Calculated properties

At the PBEsol level, a (20-25) slab of rhombohedral Ir4ZrBi3O14 (R-3m, rhombohedral) shows a surface formation energy of 1.27 J m⁻².